Computed values

## orthorhombic ordered Na0.5Li0.5SnN (space group Pmc21, orthorhombic)
r²SCAN+rVV10 results
density ρ: 5.00 g/cc
formation energy ΔE_cp relative to the most competing phases: 35 meV per atom
atomisation energy per atom: 3.47 eV/atom

## AgMnPuO6 (space group P-31c)
DFT-r2SCAN results
total magnetic moment per atom: 0.44 μB per atom

## orthorhombic InIr2Sr2 (space group Immm, orthorhombic)
DFT-r2SCAN results
worst-axis resistivity scaling figure of merit ρ_0 × λ: 40.5 ×10⁻¹⁶ Ω m²

## tetragonal InIr5Ti4 (space group P4/mmm, tetragonal)
DFT-r2SCAN results
Ti 3d orbital occupancy per atom: 2.8
occupied Ti 3d band centre relative to E_F: -3.23 eV
Ir 5d orbital occupancy per atom: 8.0
occupied Ir 5d band centre relative to E_F: -3.68 eV
In 5s orbital occupancy per atom: 1.1
occupied In 5s band centre relative to E_F: -7.51 eV